DFT results

Formula	Symmetry	Method	Result
NiCu2Al2	C2/c	r2SCAN meta-GGA	Cu–Al nearest-neighbor distance 2.47 Å; Ni–Al nearest-neighbor distance 2.47 Å
La2Ni5Pt5	Pmmm	r2SCAN meta-GGA	Ni–Ni nearest-neighbor distance 2.55 Å; Ni–Pt nearest-neighbor distance 2.56 Å; Pt–Pt nearest-neighbor distance 2.69 Å; La–Pt nearest-neighbor distance 2.94 Å
Bi	I4/mmm	r2SCAN+rVV10	Bi–Bi nearest-neighbor distance 3.05 Å
Ni5CuGa4	P4/mmm	r2SCAN meta-GGA	Ni–Ga nearest-neighbor distance 2.43 Å; Ni–Cu nearest-neighbor distance 2.46 Å
LaAuSb	P6_3/mmc	r2SCAN+rVV10	Au–Sb nearest-neighbor distance 2.82 Å; La–Au nearest-neighbor distance 3.09 Å; La–Sb nearest-neighbor distance 3.29 Å
Rb2Ag2SnCl6	C2/m	r2SCAN+rVV10	Ag–Cl nearest-neighbor distance 2.44 Å; Sn–Cl nearest-neighbor distance 2.80 Å; Rb–Cl nearest-neighbor distance 3.26 Å
C6H8Mn3O10P2	P2_1/c	r2SCAN+rVV10	H–C nearest-neighbor distance 1.09 Å; C–O nearest-neighbor distance 1.25 Å; P–O nearest-neighbor distance 1.53 Å; Mn–O nearest-neighbor distance 2.01 Å
BaIn2Bi2	P6_3/mmc	r2SCAN+rVV10	In–In nearest-neighbor distance 2.80 Å; In–Bi nearest-neighbor distance 2.98 Å; Ba–Bi nearest-neighbor distance 3.53 Å
Pd6Cu5S	Immm	r2SCAN meta-GGA	Pd–S nearest-neighbor distance 2.46 Å; Pd–Cu nearest-neighbor distance 2.49 Å
EuYCl4	C2/c	r2SCAN+rVV10	Y–Cl nearest-neighbor distance 2.81 Å; Eu–Cl nearest-neighbor distance 2.92 Å
LaRhAg	Pmma	r2SCAN meta-GGA	Rh–Rh nearest-neighbor distance 2.65 Å; Ag–Ag nearest-neighbor distance 2.70 Å; La–Rh nearest-neighbor distance 3.00 Å
Na2CuPd2O6	C2/m	r2SCAN meta-GGA	Cu–O nearest-neighbor distance 1.94 Å; Pd–O nearest-neighbor distance 2.00 Å; Na–O nearest-neighbor distance 2.36 Å